First-principles data

With r2SCAN with HSE06 band edges, we obtain for the Si_{Ga} defect in luzonite-type InGa3N4 (remark: further charges may be stable) a donor level (+/0) above Ev of 2.13 eV and a donor ionization energy (+/0) of 0.02 eV.
Calculations on LaRuAsO in P4/nmm with HSE06 yield an electronic density of states near the Fermi level (within about 0.2 eV) of 0.159 states/eV per atom.